Simulation summary

Compound & Symmetry & Functional & Result \\
\hline
Na$_{4}$TlRh$_{3}$O$_{8}$ & #166 & r2SCAN meta-GGA & field gradient Vzz (Tl) 17.7 ×10²¹ V/m²; field gradient's asymmetry (Tl) 0.00; field gradient Vzz (Rh) 4.93 ×10²¹ V/m²; field gradient's asymmetry (Rh) 0.28 \\
Zr$_{4}$MnCu & #124 & r2SCAN meta-GGA & field gradient Vzz (Zr) -7.06 ×10²¹ V/m²; field gradient's asymmetry (Zr) 0.18; quadrupole coupling size (Zr) 30.0 MHz; highest NQR line (Zr) 8.95 MHz; field gradient Vzz (Mn) -1.22 ×10²¹ V/m²; field gradient's asymmetry (Mn) 0.00 \\
BaSr$_{2}$Mg$_{2}$Ga$_{2}$ & #166 & r2SCAN meta-GGA & field gradient Vzz (Ba) -3.44 ×10²¹ V/m²; field gradient's asymmetry (Ba) 0.00; quadrupole coupling size (Ba) 19.7 MHz; highest NQR line (Ba) 9.83 MHz; field gradient Vzz (Sr) 3.42 ×10²¹ V/m²; field gradient's asymmetry (Sr) 0.00 \\
CaScSn2 & Amm2 & r2SCAN meta-GGA & field gradient Vzz (Ca) -0.61 ×10²¹ V/m²; field gradient's asymmetry (Ca) 0.10; quadrupole coupling size (Ca) 0.603 MHz; highest NQR line (Ca) 0.129 MHz; field gradient Vzz (Sc) -0.21 ×10²¹ V/m²; field gradient's asymmetry (Sc) 0.87 \\
LaIr3B2 & P6/mmm & r2SCAN meta-GGA & field gradient Vzz (La) 32.6 ×10²¹ V/m²; field gradient's asymmetry (La) 0.00; quadrupole coupling size (La) 163 MHz; highest NQR line (La) 34.8 MHz; field gradient's asymmetry (B) 0.00 \\
Na2Fe(HPO3)2 & Pnma & r2SCAN+U & field gradient Vzz (Fe) 20.7 ×10²¹ V/m²; field gradient's asymmetry (Fe) 0.04 \\
Bi2MnTiO6 & Pm & r2SCAN+U & field gradient Vzz (Mn) -4.25 ×10²¹ V/m²; field gradient's asymmetry (Mn) 0.67; quadrupole coupling size (Mn) 33.9 MHz; highest NQR line (Mn) 9.49 MHz; field gradient Vzz (Ti) -0.78 ×10²¹ V/m²; field gradient's asymmetry (Ti) 0.89 \\
Pd3As & I-4 & r2SCAN meta-GGA & field gradient Vzz (As) -2.19 ×10²¹ V/m²; field gradient's asymmetry (As) 0.37; quadrupole coupling size (As) 16.5 MHz; highest NQR line (As) 8.41 MHz \\
MnSeO$_{4}$ (manganese selenate) & #62 & r2SCAN+U & field gradient Vzz (Mn) 5.19 ×10²¹ V/m²; field gradient's asymmetry (Mn) 0.94; quadrupole coupling size (Mn) 41.4 MHz; highest NQR line (Mn) 11.1 MHz; field gradient Vzz (Se) 1.89 ×10²¹ V/m²; field gradient's asymmetry (Se) 0.17 \\
Ti$_{5}$PtZn$_{2}$ & #139 & r2SCAN meta-GGA & field gradient Vzz (Zn) -5.26 ×10²¹ V/m²; field gradient's asymmetry (Zn) 0.00; quadrupole coupling size (Zn) 15.5 MHz; highest NQR line (Zn) 4.66 MHz \\
La3Mg & I4/mmm & r2SCAN meta-GGA & field gradient Vzz (Mg) 0.09 ×10²¹ V/m²; field gradient's asymmetry (Mg) 0.00; quadrupole coupling size (Mg) 0.423 MHz; highest NQR line (Mg) 0.127 MHz \\
Ag2MnBr6 & Pnnm & r2SCAN+U+rVV10 & field gradient Vzz (Ag) 0.86 ×10²¹ V/m²; field gradient's asymmetry (Ag) 0.83; field gradient Vzz (Mn) -1.58 ×10²¹ V/m²; field gradient's asymmetry (Mn) 0.20; quadrupole coupling size (Mn) 12.6 MHz; highest NQR line (Mn) 3.75 MHz \\